Computed values

Task: estimate the r2SCAN meta-GGA result for ZrAu (space group P4/nmm).
Answer: unit cell volume (Z = 2) 79.72 Å³